| compound | space group | functional | result |
|---|---|---|---|
| HfVFe | Imma | r2SCAN | cell volume (Z = 4) 183.5 Å³ |
| Ga₄GeAs₃ | I-42m | r2SCAN | conventional cell volume (Z = 2) 366.9 Å³ |
| LaPt₄ | I4/mmm | HSE03 | unit cell volume 190.7 Å³; number of formula units Z 2 |
| HfTiO₂S₂ | Cmmm | PBE+U | unit cell volume 190.8 Å³; number of atoms in the cell 12 |
| BaAlSiH | P3m1 | PBE | conventional cell volume (Z = 1) 85.23 Å³; volume per atom 21.31 Å³ |
| Ba₂CuIrGe₆ | Amm2 | MACE-MPA-0 (machine-learned potential) | unit-cell volume (Z = 2) 440.7 Å³ |
| K₃Sb₂ | C2/c | PET-OMAD-S (machine-learned potential) | unit cell volume 751.4 Å³; number of atoms in the cell 20 |
| GaAl4P4Bi | R3m | r2SCAN | cell volume (hexagonal axes) 671.0 Å³; number of atoms in the cell 30 |